- PdPt3Sb2 [C2/m]: DFT-r2SCAN real part of the dielectric function at 633 nm -5.3, imaginary part of the dielectric function at 633 nm 21
- hexagonal Sn3Nb2Zr3 [P63/mcm, #193]: DFT-r2SCAN real part of the dielectric function at 633 nm 0.82, imaginary part of the dielectric function at 633 nm 24
- orthorhombic Ti2HfC3 [Immm, #71]: DFT-r2SCAN real part of the dielectric function at 633 nm 5.7, imaginary part of the dielectric function at 633 nm 17
- tetragonal Bi3Pd12Sb [P4/mmm, #123]: DFT-r2SCAN real part of the dielectric function at 633 nm -7.1, imaginary part of the dielectric function at 633 nm 35
- Sr2Pt5Ge4 [Fmmm]: DFT-r2SCAN real part of the dielectric function at 633 nm -2.7, imaginary part of the dielectric function at 633 nm 13
- tetragonal Ru2LaSb2 [P4/nmm, #129]: DFT-r2SCAN real part of the dielectric function at 633 nm -1.2, imaginary part of the dielectric function at 633 nm 17
- orthorhombic PtNiSc2 [Amm2, #38]: DFT-r2SCAN real part of the dielectric function at 633 nm -1.9, imaginary part of the dielectric function at 633 nm 19
- CaNi9Si3 [C2/m]: DFT-r2SCAN real part of the dielectric function at 633 nm -7.6, imaginary part of the dielectric function at 633 nm 20
- tetragonal Cr2LuSi2 [I4/mmm, #139]: DFT-r2SCAN real part of the dielectric function at 633 nm 6.9, imaginary part of the dielectric function at 633 nm 28
- tetragonal AuPd5Sb [P4/mmm, #123]: DFT-r2SCAN real part of the dielectric function at 633 nm -7.4, imaginary part of the dielectric function at 633 nm 16
- hexagonal ordered Mn2Ga0.5Al0.5C [P-6m2, #187]: DFT-r2SCAN real part of the dielectric function at 633 nm 11, imaginary part of the dielectric function at 633 nm 25
- orthorhombic Sn3PdLa [Cmmm, #65]: DFT-r2SCAN real part of the dielectric function at 633 nm 0.90, imaginary part of the dielectric function at 633 nm 21